HSE06 run on cubic Sr2InTaO6 in Fm-3m, No. 225, lattice parameters set to Sr2FeTaO6 values finished: lowest optical-branch frequency at the BZ center (negative for an imaginary mode) = -203.6 cm-1
r2SCAN+rVV10 run on Cs2TlGaCl6 in Fm-3m finished: ΔE_hull = 31 meV per atom, cohesive energy = 3.27 eV atom⁻¹, theoretical density = 4.08 g cm⁻³, formation energy E_f calculated with spin–orbit coupling (SOC) = -1.770 eV atom⁻¹
r2SCAN run on V6GaAl in Pm-3 finished: E_f = -0.2 eV atom⁻¹
r2SCAN+rVV10 shifted to the HSE06 gap run on C9H18N2O3S in P21 finished: refractive index at 589 nm for light polarized along b = 1.64, RI at 589 nm (29° from the c axis) = 1.65, n(589 nm) at 33° from the a axis = 1.67